Simulation summary

PBE+D3 gives mixed-valence perovskite CsAuCl3 a conventional cell volume (20 atoms) of 604.4 Å³ and a volume per atom of 30.22 Å³.
DFT (PBEsol) predicts that CaAl2Sb2 (calcium aluminum antimonide) (R-3m) has a volume of the conventional unit cell (hexagonal axes, Z = 3) of 420.1 Å³.
LAK predicts that PdPb2 intermetallic (I4/mcm) has a unit cell volume of 318.4 Å³ and a number of formula units Z of 4.
r2SCAN meta-GGA predicts that PtZnGe (platinum zinc germanide) (F-43m) has a unit cell volume of 207.1 Å³ and a number of formula units Z of 4.
r2SCAN meta-GGA predicts that CsRhS2 (cesium rhodium sulfide) (C2/m) has a unit cell volume of 179.6 Å³ and a number of atoms in the cell of 8.
r2SCAN meta-GGA predicts that La2YIn3SeS5 (Cm) has a cell volume V (24 atoms) of 681.2 Å³.
r2SCAN+SOC gives Ga3AlPBi3 (Pmm2) a volume of the conventional unit cell (Z = 1) of 230.9 Å³.
r2SCAN meta-GGA predicts that PbWF6 (lead tungsten fluoride) (R-3) has a volume of the unit cell (hexagonal axes, 24 atoms) of 399.9 Å³.
r2SCAN+rVV10 predicts that Ge5Se4S (R-3m) has a unit cell volume (hexagonal axes) of 640.5 Å³ and a number of formula units Z of 3.
r2SCAN meta-GGA gives K2PdC2 (potassium palladium carbide) (P-3m1) a cell volume of 119.1 Å³, a number of formula units Z of 1 and a volume per atom of 23.82 Å³.
r2SCAN meta-GGA predicts that V2Mo intermetallic (Fmmm) has a volume of the unit cell (Z = 4) of 168.2 Å³.
r2SCAN meta-GGA gives CaB2Se4 (Cccm) a unit cell volume (Z = 4) of 592.0 Å³.